When LiTi2C [R3m] is calculated with DFT-LDA, the unit-cell volume (hexagonal axes, Z = 3) is 173.1 Å³ and the volume per atom is 14.42 Å³.
When Ba2PI [R-3m] is calculated with DFT (PBEsol), the unit-cell volume (hexagonal axes, 12 atoms) is 464.9 Å³ and the volume per atom is 38.74 Å³.
We ran HSEsol on MAX-phase V2GaC and found that its unit-cell volume (Z = 2) is 90.62 Å³ and its volume per atom is 11.33 Å³.
We ran r2SCAN meta-GGA on Bi3MgO7 [Pnma] and found that its unit-cell volume (Z = 4) is 584.8 Å³ and its volume per atom is 13.29 Å³.
We ran GFN1-xTB (tight binding) on Mo3WS8 [Pmm2] (remark: doubtful: it relaxed to a cell whose proportions differ from the given one's by over 8%) and found that its unit-cell volume is 210.9 Å³ and its number of formula units Z is 1.
We ran r2SCAN-L on Ti2WP2 [P4/mbm] and found that its unit-cell volume (10 atoms) is 142.1 Å³.
We ran HISS on Mo4AuGeC2 [P-6m2] and found that its unit-cell volume (Z = 1) is 106.1 Å³.
We ran HSE06 hybrid DFT on ordered BaMo0.5W0.5O4 [I-4] and found that its unit-cell volume is 405.8 Å³ and its number of atoms in the cell is 24.